formula & symmetry & method & cell volume per atom [A^3/atom] \\
\hline
BeAuF3 & I212121 & r²SCAN & 13 \\
Lu$_{2}$YFe$_{3}$Al$_{3}$ & R$\bar{3}$m & r²SCAN & 18 \\
PaTaO5 & Pma2 & r²SCAN & 14 \\
HfSnO$_{4}$ & Pnc2 & HSE06 & 12 \\